Simulation summary

compound, symmetry, theory, remark, calculated binding energy of the exciton associated with the optical gap [eV]
Ba3AsP2, P-62m, the Wannier-Mott model (on r²SCAN's masses and permittivity), by the Wannier-Mott model, 0.08